Task: estimate the rigid-ion Morse (force field) result for MgZnAl4O8 [F-43m, #216].
Answer: unit cell volume (56 atoms) 524.0 Å³ and volume per atom 9.357 Å³

Q: What does DFT (PBEsol) give for Ti2Nb3Ru5 [P4/mmm, #123]?
A: The unit cell volume (Z = 1) is 149.1 Å³ and the volume per atom is 14.91 Å³.